When Cs2CdPb in Cmcm, orthorhombic is calculated with PET-MAD-S 1.6 (machine-learned potential), the heat of formation is -0.3 eV per atom.